Simulation summary

Calculations on rhombohedral BaPd2Ga [R-3m] (-1% biaxial strain in the (0001) plane) with PBEsol+DMFT yield a max. long-lived d moment (PM state) of 0.015 μ_B, a largest instantaneous d-shell magnetic moment of 0.603 μ_B and a quasiparticle mass enhancement of 1.006.
Calculations on tetragonal Ga2AlBN4 [P-42m] with SOGGA yield a mean atomic volume of 9.5 Å³/atom.
With r²SCAN+rVV10, we obtain for cristobalite-like germanium(IV) selenide [I-42d] a mean atomic volume of 27.0 Å³/atom.
Calculations on Ti4CN [Cmmm] (on the lattice of Hf4CN) with optB88-vdW yield a mean density of states in a window of roughly ±0.2 eV centred on EF of 0.768 states/eV per atom.